First-principles data

## PbHgSeTe (Pmm2, orthorhombic)
r2SCAN results
unit cell volume (4 atoms): 151.4 Å³

## Cd3HgZn2Te5Se (Cm, monoclinic)
optPBE-vdW results
cell volume (Z = 2): 799.5 Å³